{"formula": "Ti₄CoNiP₂", "sg": "Pm", "xc": "r²SCAN", "modulus of rigidity [GPa]": 92.2, "Young's modulus E [GPa]": 235, "lateral contraction ratio ν": 0.28, "calculated density [g/cc]": 5.57, "incompressibility K [GPa]": 174, "universal elastic anisotropy index": 0.61}
{"formula": "EuPtSb", "sg": "Pnma", "xc": "r²SCAN", "principal EFG component Vzz at the Sb site [×10²¹ V/m²]": 8.92, "asymmetry parameter of the electric field gradient at Sb": 0.53}
{"formula": "BaAuSn3", "sg": "I4mm", "case": "(110) surface", "xc": "LDA", "electron work function [eV]": 3.8}
{"formula": "Ba₂InSn₃", "sg": "Cm", "xc": "PBEsol", "lowest optical phonon frequency at Γ (imaginary shown as negative) [cm-1]": 47.69, "electron-phonon coupling parameter": 0.963, "average distance an electron travels between collisions at 300 K [nm]": 2.598}
{"formula": "SrMnO3", "sg": "C2/c", "xc": "r2SCAN+U", "average QTAIM atomic volume of Sr [Å^3]": 16.6, "average QTAIM atomic volume of Mn [Å^3]": 6.5, "average QTAIM atomic volume of O [Å^3]": 13.1}
{"formula": "ZrCrAs₂", "sg": "P-3m1", "xc": "r²SCAN", "remark": "metallic, and in good metals electrons carry most of the heat", "K/μ": 1.51, "longitudinal wave speed cL [km/s]": 5.56, "vt [km/s]": 3.29, "average speed of sound [km/s]": 3.65, "Debye temperature [K]": 409, "amorphous limit of the lattice thermal conductivity [W/m·K]": 0.96}
{"formula": "BaAgGe", "sg": "P-6m2", "xc": "r²SCAN", "remark": "doubtful: two programs disagree under PBEsol", "room-temperature resistivity [micro-ohm cm]": 55}
{"formula": "Ir₂Si", "sg": "Pnma", "xc": "r²SCAN", "formation energy from the elements [eV atom⁻¹]": -0.5}
{"formula": "Ba₂LaTi₂O₇", "sg": "I4/mmm", "case": "neutral interstitial H atom, 24-atom simulation cell", "xc": "HSE12", "average DOS within approximately ±0.4 eV of the Fermi level [states/eV per atom]": 0.070}
{"formula": "Sr₂PaP₃", "sg": "C2/m", "xc": "r2SCAN+rVV10 shifted to the HSE06 gap", "calculated absorption onset relative to the band gap [eV]": 0.21, "photon energy at which the direct absorption coefficient reaches 10 μm⁻¹ [eV]": 1.83, "direct optical absorption coefficient α at λ = 589 nm [per μm]": 27, "ideal solar conversion efficiency of a 0.5 micron thick PV cell without phonon-assisted absorption [%]": 24.9}
{"formula": "CaPtSiO₅", "sg": "C2/c", "xc": "r²SCAN", "formation energy from the elements [eV atom⁻¹]": -2.2}
{"formula": "TiNi₁₄Sb", "sg": "P4/mmm", "xc": "r²SCAN", "volume per atom [Å³/atom]": 11}